Calculated properties

rhombohedral BiNi<sub>2</sub>FeO<sub>6</sub> in R3
functional: r²SCAN+U and HSE06
remark: signs depend on the cell's orientation
piezoelectric stress coefficient (e11): 0.12 C/m²
piezoelectric stress coefficient (e14): 0.00 C/m²
piezoelectric stress coefficient (e15): -0.50 C/m²
piezoelectric stress coefficient (e22): -0.25 C/m²
piezoelectric stress coefficient (e31): 0.12 C/m²
piezoelectric stress coefficient (e33): 0.36 C/m²

tetragonal BaSrTi<sub>2</sub>O<sub>6</sub> in P4/mmm
functional: PBEsol
remark: doubtful
hole mass (harmonic mean over directions): 1.131 m_e

hexagonal Sc<sub>4</sub>SiC<sub>2</sub>S in P-6m2
functional: r2SCAN
quadrupole coupling size (S): 4.39 MHz
highest NQR line (S): 2.20 MHz

Cr2Ni5Rh2 in P-1
functional: r2SCAN
net moment: 0.33 μB/atom

rhombohedral Rb<sub>3</sub>Al<sub>2</sub>GaBi<sub>3</sub>H<sub>3</sub> in R3
functional: PBEsol
hole mass (harmonic mean over directions): 0.057 m_e
shear modulus (Hill average): 14.68 GPa
Young's modulus (Hill average): 36.49 GPa
highest zone-centre vibration of the computed cell: 1553 cm⁻¹
energy of mixing from RbGaBiH and RbAlBiH in the P3m1 structure: 1.886 meV/atom
Poisson's ratio (Hill average): 0.243

trigonal NaTlSrCl<sub>6</sub> in P-31c
functional: r²SCAN+rVV10
field gradient Vzz (Sr): 2.79 ×10²¹ V/m²
field gradient's asymmetry (Sr): 0.00
quadrupole coupling size (Sr): 20.6 MHz
highest NQR line (Sr): 3.43 MHz
field gradient Vzz (Cl): 13.0 ×10²¹ V/m²
field gradient's asymmetry (Cl): 0.43

monoclinic Ca<sub>11</sub>Fe<sub>2</sub>N<sub>10</sub> in Cm
functional: r2SCAN
rms displacement along one axis at 298 K (Ca): 0.094 Å
rms displacement along one axis at 298 K (Fe): 0.076 Å
rms displacement along one axis at 298 K (N): 0.098 Å

rhombohedral LaMg<sub>2</sub>Au<sub>2</sub>Sn<sub>2</sub> in R-3m
functional: r2SCAN
elastic constant (C11): 159 GPa
elastic constant (C12): 52.1 GPa
elastic constant (C13): 39.9 GPa
elastic constant (C33): 101 GPa
elastic constant (C44): 25.5 GPa
elastic constant (C14): 29.4 GPa

rhombohedral Na<sub>2</sub>Ag<sub>3</sub>Cd in R-3m
functional: r2SCAN
energy of formation: -0.10 eV/atom

rhombohedral Zr<sub>4</sub>Ru<sub>2</sub>Rh in R-3m
functional: r2SCAN
interband ε2 (0.5 eV): 27
interband ε2 (0.75 eV): 16
interband ε2 (1 eV): 20
interband ε2 (1.25 eV): 27
interband ε2 (1.5 eV): 27
interband ε2 (2 eV): 19

AgGaSiS4 in I-4, Si on Ga's site
functional: r²SCAN with HSE06 band edges
unpaired electrons (charge +1): 0.00
unpaired electrons (charge 0): 1
unpaired electrons (charge -1): 0.00

orthorhombic Cu<sub>2</sub>ZnSnSe<sub>4</sub> in Pmn2<sub>1</sub>
functional: PBEsol
energy of formation: -0.36 eV/atom
measured: Cu2ZnSnSe4 (I-4): formation enthalpy = -391.91 kJ/mol (298 K, calorimetry from elements)